DFT results

With revPBE, we obtain for beryllium carbide [Fm3̄m] a unit cell volume of 82.44 Å³ and a number of formula units Z of 4.
With Stillinger-Weber (force field), we obtain for Cd₃Hg₂Zn₃S₈ [P3m1] a volume of the conventional unit cell of 365.7 Å³, a number of formula units Z of 1 and a volume per atom of 22.86 Å³.
With r²SCAN, we obtain for LaCuZrN₂ [P3m1] a cell volume (5 atoms) of 90.85 Å³.
Calculations on MnCrFe₈B₄Si₂ [I4/m] with GGA-PBEsol yield a unit cell volume (Z = 2) of 305.2 Å³.
With GGA-PBEsol, we obtain for LaSi₂TaO₈ [I4̄m2] a volume of the conventional unit cell (Z = 2) of 281.8 Å³ and a volume per atom of 11.74 Å³.
Calculations on Sc₄GeSiN₂ [P6̄m2] with r²SCAN yield a unit cell volume of 121.4 Å³ and a number of atoms in the cell of 8.
Calculations on LiBa₂RuO₆ [Fm3̄m] with GGA-PBEsol yield a volume of the unit cell of 508.4 Å³ and a number of formula units Z of 4.
Calculations on SrRhNiBi₂ [P4/nmm] with r²SCAN yield a unit cell volume of 232.5 Å³, a number of atoms in the cell of 10 and a volume per atom of 23.25 Å³.